{"formula": "Ba2SrMgSi2", "sg": "Pmc21", "xc": "r²SCAN", "unit cell volume (12 atoms) [Å³]": 383.3}
{"formula": "IrCoCu2Al4", "sg": "Cmm2", "xc": "mBEEF", "unit cell volume [Å³]": 201.4, "number of formula units Z": 2}
{"formula": "CdHg4Te5", "sg": "I-4m2", "xc": "rev-vdW-DF2", "unit cell volume [Å³]": 738.6, "number of formula units Z": 2}
{"formula": "Ba4Pt2Bi5", "sg": "P2/m", "xc": "r2SCAN+rVV10", "unit cell volume [Å³]": 376.0, "number of atoms in the cell": 11}
{"formula": "Hf3ZrTiSe10", "sg": "Cm", "xc": "HSE06+D3", "unit cell volume (30 atoms) [Å³]": 749.2, "volume per atom [Å³]": 24.97}
{"formula": "wurtzite AlP", "sg": "P63mc", "xc": "CHGNet 0.3.0 (machine-learned potential)", "unit cell volume [Å³]": 83.64, "number of atoms in the cell": 4}
{"formula": "CaCuPH", "sg": "P63mc", "xc": "r²SCAN", "unit cell volume [Å³]": 125.0, "number of formula units Z": 2}
{"formula": "ZrCuAl2", "sg": "P4/mmm", "xc": "HISS", "unit cell volume [Å³]": 65.24, "number of atoms in the cell": 4}
{"formula": "Pd", "xc": "EAM (force field)", "unit cell volume [Å³]": 58.88, "number of atoms in the cell": 4}
{"formula": "Y2ZrNiCu2Al3", "sg": "Amm2", "xc": "HSE12s", "unit cell volume (18 atoms) [Å³]": 326.5, "volume per atom [Å³]": 18.14}
{"formula": "Sr2CuZnO2Se2", "sg": "P3m1", "xc": "r²SCAN", "unit cell volume (8 atoms) [Å³]": 161.9}
{"formula": "Sn7C6Si", "sg": "R3m", "xc": "r²SCAN", "unit cell volume (hexagonal axes) [Å³]": 789.1, "number of formula units Z": 3, "volume per atom [Å³]": 18.79}
{"formula": "HfAu2", "sg": "I4/mmm", "xc": "rVV10", "unit cell volume (Z = 2) [Å³]": 115.0}
{"formula": "villiaumite (NaF)", "xc": "PET-MAD-S 1.6 (machine-learned potential)", "unit cell volume (Z = 4) [Å³]": 97.17}
{"formula": "BaPt2Ge2", "sg": "I4/mmm", "xc": "r²SCAN", "unit cell volume [Å³]": 225.5, "number of atoms in the cell": 10}
{"formula": "LuHf2ZrC2N2", "sg": "Pmma", "xc": "r²SCAN", "unit cell volume [Å³]": 201.1, "number of formula units Z": 2}
{"formula": "FePd3Cu2", "sg": "P4/mmm", "xc": "r²SCAN", "unit cell volume (6 atoms) [Å³]": 80.70}
{"formula": "NbMo2CrN4", "sg": "P-3m1", "xc": "MACE-MPA-0 (machine-learned potential)", "unit cell volume [Å³]": 79.06, "number of atoms in the cell": 8, "volume per atom [Å³]": 9.882}
{"formula": "fcc Sb", "sg": "Fm-3m", "xc": "CHGNet 0.3.0 (machine-learned potential)", "unit cell volume [Å³]": 109.9, "number of atoms in the cell": 4}
{"formula": "TaNbAsBi", "sg": "Pc", "xc": "r²SCAN", "unit cell volume (Z = 2) [Å³]": 162.1, "volume per atom [Å³]": 20.26}
{"formula": "Ti6PtAuN2", "sg": "Fm-3m", "xc": "r²SCAN", "unit cell volume [Å³]": 549.6, "number of formula units Z": 4}
{"formula": "SrRhPF", "sg": "P4/nmm", "xc": "r²SCAN", "unit cell volume (8 atoms) [Å³]": 140.2}
{"formula": "MgCd4S3Te2", "sg": "R3m", "xc": "HSE", "unit cell volume (hexagonal axes) [Å³]": 865.3, "number of formula units Z": 3}
{"formula": "hexagonal BaBr2", "sg": "P-62m", "xc": "r²SCAN", "unit cell volume [Å³]": 308.1, "number of atoms in the cell": 9, "volume per atom [Å³]": 34.23}
{"formula": "Y2CuIn", "sg": "P4/mmm", "xc": "GGA-PBEsol", "unit cell volume [Å³]": 91.40, "number of formula units Z": 1}
{"formula": "Pt3VO4F3", "sg": "R3", "xc": "PBE+U", "unit cell volume (hexagonal axes, 33 atoms) [Å³]": 552.4}
{"formula": "HgSe", "sg": "R3m", "xc": "SevenNet-0 (machine-learned potential)", "unit cell volume (hexagonal axes) [Å³]": 741.1, "number of formula units Z": 12}
{"formula": "K2CuGa3Se6", "sg": "C2/c", "xc": "r2SCAN0", "unit cell volume [Å³]": 2508, "number of formula units Z": 8, "volume per atom [Å³]": 26.12}
{"formula": "ordered CaCuSi0.5Ge0.5", "sg": "P-6m2", "xc": "GGA-PBEsol", "unit cell volume (6 atoms) [Å³]": 117.5}
{"formula": "WZ AlAs", "xc": "PET-MAD-S 1.6 (machine-learned potential)", "unit cell volume (Z = 2) [Å³]": 91.81, "volume per atom [Å³]": 22.95}
{"formula": "HfRuN2", "sg": "P-3m1", "xc": "SevenNet-0 (machine-learned potential)", "unit cell volume [Å³]": 94.94, "number of atoms in the cell": 8, "volume per atom [Å³]": 11.87}
{"formula": "AuSn3", "sg": "Pm-3m", "xc": "PET-OMAD-S (machine-learned potential)", "unit cell volume [Å³]": 94.68, "number of formula units Z": 1, "volume per atom [Å³]": 23.67}